* B2 YRh (#221): HSEsol Rh spin magnetic moment ms 0.00 μ_B
* CsCl-type HfRh: DFT (r2SCAN) Rh spin magnetic moment ms 0.00 μ_B